Computed values

Task: estimate the r2SCAN result for V$_2$CrMn$_3$ (P4/mmm, #123).
Answer: cell volume 82.08 Å³ and number of formula units Z 1

Q: What does MACE-MPA-0 (machine-learned potential) give for BaAgPO4 (I-4)?
A: The cell volume (Z = 2) is 276.8 Å³ and the volume per atom is 19.77 Å³.

Q: What does PET-MAD-S 1.6+D3(BJ) (machine-learned potential) give for C$_6$H$_{11}$Cl$_3$O$_2$ (P2$_1$/c, #14)?
A: The cell volume (88 atoms) is 881.1 Å³.

Q: What does r2SCAN give for Ru8GaGe2 (Immm)?
A: The cell volume (22 atoms) is 307.4 Å³.